Compound  Symmetry  Functional  Remark  net spin moment [Bohr magnetons per atom]
C14 Laves phase KAu₂  -  DFT (r2SCAN)  -  0.0
Al₄SnS₄  Pa3̄  DFT (r2SCAN)  -  0.0
ZnCN₂  I4̄2d  DFT (PBE)  -  0.0
RbICl₂  R3̄m  r2SCAN+rVV10  -  0.0
SrCaPt₂P₂  P3̄m1  r2SCAN+rVV10  -  0.0
KNb(BO₃)₂  R3̄c  r2SCAN+rVV10  -  0.0
KMnCl₂F  P4/mmm  r2SCAN+U  -  0.0
TlOH  P3m1  rev-vdW-DF2  -  0.0
La2Th2TlSb3  P4/mmm  r2SCAN+rVV10  -  0.0
KCu₄Br₅  I4̄  r2SCAN+rVV10  -  0.0
Ra₃TiS₅  I4/mcm  r2SCAN+rVV10  -  0.0
Zr₂V₃Co  P6₃/mmc  DFT (PBE)  -  0.0
SrSiN₂  I4̄2d  r2SCAN+rVV10  -  0.0
LuYCu2S4  P3m1  DFT (r2SCAN)  -  0.0
ScHO  R3̄m  DFT (r2SCAN)  -  0.0
Ba₂UVO₆  Fm3̄m  r2SCAN+U  the magnetic order is undecided  0.3
Li₂CrCl₆  P3̄1m  r2SCAN+rVV10  -  0.2
CdH  Fm-3m  DFT (r2SCAN)  -  0.0
NaCrO2  I41/amd  r2SCAN+U+rVV10  -  0.0
Ba₂SmFe₃O₈  P4/mmm  r2SCAN+U  4f moments left out  0.0
TmCuS₂  Pnma  r2SCANh  4f moments left out  0.0
BaCaNb₂O₆  Imm2  DFT (r2SCAN)  -  0.0
La₃Al  Fm3̄m  DFT (PBE)  -  0.0
DyH₂  Fm3̄m  DFT (r2SCAN)  4f moments left out  0.0
Hg₂UO₄  C2/m  r2SCAN+rVV10  -  0.0
Rb₂TiF₆  P3̄m1  DFT (r2SCAN)  -  0.0
Ti₂NCl₂  P3̄m1  DFT (PBE)  -  0.0
MnF₂  Fm3̄m  HSE06+D3  -  0.0
BaCd(CO₃)F₂  P6₃/mmc  DFT (r2SCAN)  -  0.0
Ba2CdI3Br3  P31m  r2SCAN+rVV10  -  0.0
MgPtI₄  P2₁/c  optB86b-vdW  -  0.0
RbNiO₂  C2/m  r2SCAN+U  -  0.0